{"formula": "D03 WTa3", "xc": "GGA-PBEsol", "volume of the unit cell (16 atoms) [Å³]": 272.6, "volume per atom [Å³]": 17.04}